First-principles data

Q: What does a learned potential, quasi-harmonic to first order, on a structure that the potential relaxed and DFT didn't give for Rb5AgSb2 in R-3m?
A: The orientationally averaged coefficient of linear thermal expansion α at room temperature from a machine-learned interatomic potential is 40.5 ×10⁻⁶ K⁻¹, the thermodynamic Grüneisen parameter at room temperature computed with a machine-learned interatomic potential is 1.89, the αV KT (300 K, ML potential) is 1.93 MPa/K, the axial thermal expansivity along a at room temperature using a machine-learned force field is 48.6 ×10⁻⁶ K⁻¹, the linear thermal expansivity parallel to b at room temperature (machine-learned force field) is 48.6 ×10⁻⁶ K⁻¹ and the thermal expansion coefficient along the c axis at room temperature from a machine-learned potential is 24.4 ×10⁻⁶ K⁻¹.

Q: What does a learned potential, quasi-harmonic to first order, on a structure that the potential relaxed and DFT didn't give for CaAgSn in Pnma?
A: The orientationally averaged coefficient of linear thermal expansion α at room temperature from a machine-learned interatomic potential is 16.0 ×10⁻⁶ K⁻¹, the thermodynamic Grüneisen parameter at room temperature computed with a machine-learned interatomic potential is 1.61, the αV KT (300 K, ML potential) is 2.69 MPa/K, the axial thermal expansivity along a at room temperature using a machine-learned force field is 19.1 ×10⁻⁶ K⁻¹, the linear thermal expansivity parallel to b at room temperature (machine-learned force field) is 13.4 ×10⁻⁶ K⁻¹ and the thermal expansion coefficient along the c axis at room temperature from a machine-learned potential is 15.7 ×10⁻⁶ K⁻¹.

Q: What does a learned potential, quasi-harmonic to first order, on a structure that the potential relaxed and DFT didn't give for LiLuMg2Si2 in P-3m1, #164?
A: The orientationally averaged coefficient of linear thermal expansion α at room temperature from a machine-learned interatomic potential is 16.8 ×10⁻⁶ K⁻¹, the thermodynamic Grüneisen parameter at room temperature computed with a machine-learned interatomic potential is 1.65, the αV KT (300 K, ML potential) is 3.26 MPa/K, the axial thermal expansivity along a at room temperature using a machine-learned force field is 16.0 ×10⁻⁶ K⁻¹, the linear thermal expansivity parallel to b at room temperature (machine-learned force field) is 16.0 ×10⁻⁶ K⁻¹ and the thermal expansion coefficient along the c axis at room temperature from a machine-learned potential is 18.4 ×10⁻⁶ K⁻¹.

Q: What does a learned potential, quasi-harmonic to first order, on a structure that the potential relaxed and DFT didn't give for MgZn12 in I4/mmm?
A: The orientationally averaged coefficient of linear thermal expansion α at room temperature from a machine-learned interatomic potential is 29.8 ×10⁻⁶ K⁻¹, the thermodynamic Grüneisen parameter at room temperature computed with a machine-learned interatomic potential is 2.45, the αV KT (300 K, ML potential) is 6.29 MPa/K, the axial thermal expansivity along a at room temperature using a machine-learned force field is 32.8 ×10⁻⁶ K⁻¹, the linear thermal expansivity parallel to b at room temperature (machine-learned force field) is 32.8 ×10⁻⁶ K⁻¹ and the thermal expansion coefficient along the c axis at room temperature from a machine-learned potential is 23.9 ×10⁻⁶ K⁻¹.

Task: estimate the PET-OMAD, quasi-harmonic to first order (on a structure that the potential relaxed and DFT didn't) result for HfTi2B4 in Immm.
Answer: orientationally averaged coefficient of linear thermal expansion α at room temperature from a machine-learned interatomic potential 7.2 ×10⁻⁶ K⁻¹, mean linear thermal expansion coefficient from 300 to 1000 K predicted by a machine-learning potential 9.0 ×10⁻⁶ K⁻¹, thermodynamic Grüneisen parameter at room temperature computed with a machine-learned interatomic potential 1.49, axial thermal expansivity along a at room temperature using a machine-learned force field 5.0 ×10⁻⁶ K⁻¹, linear thermal expansivity parallel to b at room temperature (machine-learned force field) 10.6 ×10⁻⁶ K⁻¹ and thermal expansion coefficient along the c axis at room temperature from a machine-learned potential 5.9 ×10⁻⁶ K⁻¹

Task: estimate the a learned potential, quasi-harmonic to first order, on a structure that the potential relaxed and DFT didn't result for Ba5Rh6Sb6 in Im-3m, #229.
Answer: orientationally averaged coefficient of linear thermal expansion α at room temperature from a machine-learned interatomic potential 11.3 ×10⁻⁶ K⁻¹, mean linear thermal expansion coefficient from 300 to 1000 K predicted by a machine-learning potential 11.5 ×10⁻⁶ K⁻¹, thermodynamic Grüneisen parameter at room temperature computed with a machine-learned interatomic potential 1.62, αV KT (300 K, ML potential) 2.60 MPa/K, axial thermal expansivity along a at room temperature using a machine-learned force field 11.3 ×10⁻⁶ K⁻¹ and linear thermal expansivity parallel to b at room temperature (machine-learned force field) 11.3 ×10⁻⁶ K⁻¹

Task: estimate the PET-OMat, quasi-harmonic to first order (on a structure that the potential relaxed and DFT didn't) result for TaOsSb in F-43m, #216.
Answer: orientationally averaged coefficient of linear thermal expansion α at room temperature from a machine-learned interatomic potential 6.2 ×10⁻⁶ K⁻¹, mean linear thermal expansion coefficient from 300 to 1000 K predicted by a machine-learning potential 6.4 ×10⁻⁶ K⁻¹, thermodynamic Grüneisen parameter at room temperature computed with a machine-learned interatomic potential 1.73, axial thermal expansivity along a at room temperature using a machine-learned force field 6.2 ×10⁻⁶ K⁻¹, linear thermal expansivity parallel to b at room temperature (machine-learned force field) 6.2 ×10⁻⁶ K⁻¹ and thermal expansion coefficient along the c axis at room temperature from a machine-learned potential 6.2 ×10⁻⁶ K⁻¹

Task: estimate the a learned potential, quasi-harmonic to first order, on a structure that the potential relaxed and DFT didn't result for Na2PdC2 in P-3m1, #164.
Answer: orientationally averaged coefficient of linear thermal expansion α at room temperature from a machine-learned interatomic potential 21.9 ×10⁻⁶ K⁻¹, thermodynamic Grüneisen parameter at room temperature computed with a machine-learned interatomic potential 1.15, αV KT (300 K, ML potential) 2.20 MPa/K, axial thermal expansivity along a at room temperature using a machine-learned force field 35.7 ×10⁻⁶ K⁻¹, linear thermal expansivity parallel to b at room temperature (machine-learned force field) 35.7 ×10⁻⁶ K⁻¹ and thermal expansion coefficient along the c axis at room temperature from a machine-learned potential -5.8 ×10⁻⁶ K⁻¹

Q: What does PET-OMAD, quasi-harmonic to first order (on a structure that the potential relaxed and DFT didn't) give for SrHgPb in P63mc, #186?
A: The orientationally averaged coefficient of linear thermal expansion α at room temperature from a machine-learned interatomic potential is 28.4 ×10⁻⁶ K⁻¹, the thermodynamic Grüneisen parameter at room temperature computed with a machine-learned interatomic potential is 2.08, the axial thermal expansivity along a at room temperature using a machine-learned force field is 17.0 ×10⁻⁶ K⁻¹, the linear thermal expansivity parallel to b at room temperature (machine-learned force field) is 17.0 ×10⁻⁶ K⁻¹ and the thermal expansion coefficient along the c axis at room temperature from a machine-learned potential is 51.2 ×10⁻⁶ K⁻¹.

Q: What does PET-OMAD, quasi-harmonic to first order (on a structure that the potential relaxed and DFT didn't) give for Nb2BN in Cmcm, #63?
A: The orientationally averaged coefficient of linear thermal expansion α at room temperature from a machine-learned interatomic potential is 5.7 ×10⁻⁶ K⁻¹, the mean linear thermal expansion coefficient from 300 to 1000 K predicted by a machine-learning potential is 6.6 ×10⁻⁶ K⁻¹, the axial thermal expansivity along a at room temperature using a machine-learned force field is 9.9 ×10⁻⁶ K⁻¹, the linear thermal expansivity parallel to b at room temperature (machine-learned force field) is -0.5 ×10⁻⁶ K⁻¹ and the thermal expansion coefficient along the c axis at room temperature from a machine-learned potential is 7.6 ×10⁻⁶ K⁻¹.

Task: estimate the a learned potential, quasi-harmonic to first order, on a structure that the potential relaxed and DFT didn't result for HoCrO4 in I41/a.
Answer: orientationally averaged coefficient of linear thermal expansion α at room temperature from a machine-learned interatomic potential 5.9 ×10⁻⁶ K⁻¹, mean linear thermal expansion coefficient from 300 to 1000 K predicted by a machine-learning potential 7.0 ×10⁻⁶ K⁻¹, thermodynamic Grüneisen parameter at room temperature computed with a machine-learned interatomic potential 1.04, αV KT (300 K, ML potential) 2.79 MPa/K, axial thermal expansivity along a at room temperature using a machine-learned force field 3.9 ×10⁻⁶ K⁻¹ and linear thermal expansivity parallel to b at room temperature (machine-learned force field) 3.9 ×10⁻⁶ K⁻¹

Task: estimate the a learned potential, quasi-harmonic to first order, on a structure that the potential relaxed and DFT didn't result for Yb2Tl in Pnma, #62.
Answer: orientationally averaged coefficient of linear thermal expansion α at room temperature from a machine-learned interatomic potential 29.7 ×10⁻⁶ K⁻¹, thermodynamic Grüneisen parameter at room temperature computed with a machine-learned interatomic potential 1.68, αV KT (300 K, ML potential) 2.32 MPa/K, axial thermal expansivity along a at room temperature using a machine-learned force field 40.9 ×10⁻⁶ K⁻¹, linear thermal expansivity parallel to b at room temperature (machine-learned force field) 25.6 ×10⁻⁶ K⁻¹ and thermal expansion coefficient along the c axis at room temperature from a machine-learned potential 22.6 ×10⁻⁶ K⁻¹

Task: estimate the a learned potential, quasi-harmonic to first order, on a structure that the potential relaxed and DFT didn't result for Hf2Zr3Rh3N in P63/mcm.
Answer: orientationally averaged coefficient of linear thermal expansion α at room temperature from a machine-learned interatomic potential 8.8 ×10⁻⁶ K⁻¹, mean linear thermal expansion coefficient from 300 to 1000 K predicted by a machine-learning potential 9.2 ×10⁻⁶ K⁻¹, thermodynamic Grüneisen parameter at room temperature computed with a machine-learned interatomic potential 2.03, αV KT (300 K, ML potential) 4.65 MPa/K, axial thermal expansivity along a at room temperature using a machine-learned force field 6.0 ×10⁻⁶ K⁻¹ and linear thermal expansivity parallel to b at room temperature (machine-learned force field) 6.0 ×10⁻⁶ K⁻¹

Task: estimate the a learned potential, quasi-harmonic to first order, on a structure that the potential relaxed and DFT didn't result for Zr5CdBi3 in P63/mcm, #193.
Answer: orientationally averaged coefficient of linear thermal expansion α at room temperature from a machine-learned interatomic potential 10.5 ×10⁻⁶ K⁻¹, mean linear thermal expansion coefficient from 300 to 1000 K predicted by a machine-learning potential 10.7 ×10⁻⁶ K⁻¹, thermodynamic Grüneisen parameter at room temperature computed with a machine-learned interatomic potential 1.91, αV KT (300 K, ML potential) 3.42 MPa/K, axial thermal expansivity along a at room temperature using a machine-learned force field 10.9 ×10⁻⁶ K⁻¹ and linear thermal expansivity parallel to b at room temperature (machine-learned force field) 10.9 ×10⁻⁶ K⁻¹

Q: What does a learned potential, quasi-harmonic to first order, on a structure that the potential relaxed and DFT didn't give for MnMo2O7 in R-3, #148?
A: The orientationally averaged coefficient of linear thermal expansion α at room temperature from a machine-learned interatomic potential is 16.5 ×10⁻⁶ K⁻¹, the thermodynamic Grüneisen parameter at room temperature computed with a machine-learned interatomic potential is 0.30, the αV KT (300 K, ML potential) is 0.48 MPa/K, the axial thermal expansivity along a at room temperature using a machine-learned force field is 28.5 ×10⁻⁶ K⁻¹, the linear thermal expansivity parallel to b at room temperature (machine-learned force field) is 28.5 ×10⁻⁶ K⁻¹ and the thermal expansion coefficient along the c axis at room temperature from a machine-learned potential is -7.6 ×10⁻⁶ K⁻¹.

Q: What does a learned potential, quasi-harmonic to first order, on a structure that the potential relaxed and DFT didn't give for BaTb2MgO5 in Immm?
A: The orientationally averaged coefficient of linear thermal expansion α at room temperature from a machine-learned interatomic potential is 12.2 ×10⁻⁶ K⁻¹, the mean linear thermal expansion coefficient from 300 to 1000 K predicted by a machine-learning potential is 13.4 ×10⁻⁶ K⁻¹, the thermodynamic Grüneisen parameter at room temperature computed with a machine-learned interatomic potential is 1.97, the αV KT (300 K, ML potential) is 4.88 MPa/K, the axial thermal expansivity along a at room temperature using a machine-learned force field is 9.6 ×10⁻⁶ K⁻¹ and the linear thermal expansivity parallel to b at room temperature (machine-learned force field) is 15.0 ×10⁻⁶ K⁻¹.

Task: estimate the PET-OMAD, quasi-harmonic to first order (on a structure that the potential relaxed and DFT didn't) result for V2Be3Si in Cmcm.
Answer: orientationally averaged coefficient of linear thermal expansion α at room temperature from a machine-learned interatomic potential 9.3 ×10⁻⁶ K⁻¹, mean linear thermal expansion coefficient from 300 to 1000 K predicted by a machine-learning potential 11.4 ×10⁻⁶ K⁻¹, thermodynamic Grüneisen parameter at room temperature computed with a machine-learned interatomic potential 1.47, axial thermal expansivity along a at room temperature using a machine-learned force field 10.4 ×10⁻⁶ K⁻¹, linear thermal expansivity parallel to b at room temperature (machine-learned force field) 8.3 ×10⁻⁶ K⁻¹ and thermal expansion coefficient along the c axis at room temperature from a machine-learned potential 9.3 ×10⁻⁶ K⁻¹

Q: What does a learned potential, quasi-harmonic to first order, on a structure that the potential relaxed and DFT didn't give for Sm2WSiO8 in I-4m2?
A: The orientationally averaged coefficient of linear thermal expansion α at room temperature from a machine-learned interatomic potential is 1.3 ×10⁻⁶ K⁻¹, the mean linear thermal expansion coefficient from 300 to 1000 K predicted by a machine-learning potential is 2.2 ×10⁻⁶ K⁻¹, the thermodynamic Grüneisen parameter at room temperature computed with a machine-learned interatomic potential is 0.24, the αV KT (300 K, ML potential) is 0.54 MPa/K, the axial thermal expansivity along a at room temperature using a machine-learned force field is -1.9 ×10⁻⁶ K⁻¹ and the linear thermal expansivity parallel to b at room temperature (machine-learned force field) is -1.9 ×10⁻⁶ K⁻¹.

Task: estimate the a learned potential, quasi-harmonic to first order, on a structure that the potential relaxed and DFT didn't result for MoGa2Al3 in P6322, #182.
Answer: orientationally averaged coefficient of linear thermal expansion α at room temperature from a machine-learned interatomic potential 12.6 ×10⁻⁶ K⁻¹, mean linear thermal expansion coefficient from 300 to 1000 K predicted by a machine-learning potential 13.4 ×10⁻⁶ K⁻¹, thermodynamic Grüneisen parameter at room temperature computed with a machine-learned interatomic potential 1.83, αV KT (300 K, ML potential) 4.48 MPa/K, axial thermal expansivity along a at room temperature using a machine-learned force field 14.4 ×10⁻⁶ K⁻¹ and linear thermal expansivity parallel to b at room temperature (machine-learned force field) 14.4 ×10⁻⁶ K⁻¹

Q: What does a learned potential, quasi-harmonic to first order, on a structure that the potential relaxed and DFT didn't give for Mo4Ni3Al5B4 in Pmmm?
A: The orientationally averaged coefficient of linear thermal expansion α at room temperature from a machine-learned interatomic potential is 8.9 ×10⁻⁶ K⁻¹, the mean linear thermal expansion coefficient from 300 to 1000 K predicted by a machine-learning potential is 10.1 ×10⁻⁶ K⁻¹, the thermodynamic Grüneisen parameter at room temperature computed with a machine-learned interatomic potential is 1.85, the αV KT (300 K, ML potential) is 5.37 MPa/K, the axial thermal expansivity along a at room temperature using a machine-learned force field is 8.5 ×10⁻⁶ K⁻¹ and the linear thermal expansivity parallel to b at room temperature (machine-learned force field) is 9.2 ×10⁻⁶ K⁻¹.

Q: What does a learned potential, quasi-harmonic to first order, on a structure that the potential relaxed and DFT didn't give for monticellite (calcium magnesium orthosilicate)?
A: The orientationally averaged coefficient of linear thermal expansion α at room temperature from a machine-learned interatomic potential is 9.0 ×10⁻⁶ K⁻¹, the mean linear thermal expansion coefficient from 300 to 1000 K predicted by a machine-learning potential is 10.7 ×10⁻⁶ K⁻¹, the thermodynamic Grüneisen parameter at room temperature computed with a machine-learned interatomic potential is 1.23, the αV KT (300 K, ML potential) is 2.90 MPa/K, the axial thermal expansivity along a at room temperature using a machine-learned force field is 7.5 ×10⁻⁶ K⁻¹ and the linear thermal expansivity parallel to b at room temperature (machine-learned force field) is 8.5 ×10⁻⁶ K⁻¹.
As measured, it has a linear thermal expansion coefficient of 10.8 10⁻⁶/K (monticellite).

Q: What does a learned potential, quasi-harmonic to first order, on a structure that the potential relaxed and DFT didn't give for Cu2In3Pb in Pmma, #51?
A: The orientationally averaged coefficient of linear thermal expansion α at room temperature from a machine-learned interatomic potential is 19.3 ×10⁻⁶ K⁻¹, the thermodynamic Grüneisen parameter at room temperature computed with a machine-learned interatomic potential is 1.96, the αV KT (300 K, ML potential) is 3.68 MPa/K, the axial thermal expansivity along a at room temperature using a machine-learned force field is 19.5 ×10⁻⁶ K⁻¹, the linear thermal expansivity parallel to b at room temperature (machine-learned force field) is 18.8 ×10⁻⁶ K⁻¹ and the thermal expansion coefficient along the c axis at room temperature from a machine-learned potential is 19.6 ×10⁻⁶ K⁻¹.

Q: What does a learned potential, quasi-harmonic to first order, on a structure that the potential relaxed and DFT didn't give for CuScW2O8 in P-1, #2?
A: The orientationally averaged coefficient of linear thermal expansion α at room temperature from a machine-learned interatomic potential is 2.3 ×10⁻⁶ K⁻¹, the mean linear thermal expansion coefficient from 300 to 1000 K predicted by a machine-learning potential is 3.3 ×10⁻⁶ K⁻¹, the thermodynamic Grüneisen parameter at room temperature computed with a machine-learned interatomic potential is 0.29 and the αV KT (300 K, ML potential) is 0.75 MPa/K.

Task: estimate the a learned potential, quasi-harmonic to first order, on a structure that the potential relaxed and DFT didn't result for Ni3MnO4 in C2/m, #12.
Answer: orientationally averaged coefficient of linear thermal expansion α at room temperature from a machine-learned interatomic potential 9.8 ×10⁻⁶ K⁻¹, mean linear thermal expansion coefficient from 300 to 1000 K predicted by a machine-learning potential 11.4 ×10⁻⁶ K⁻¹, thermodynamic Grüneisen parameter at room temperature computed with a machine-learned interatomic potential 1.61 and αV KT (300 K, ML potential) 5.74 MPa/K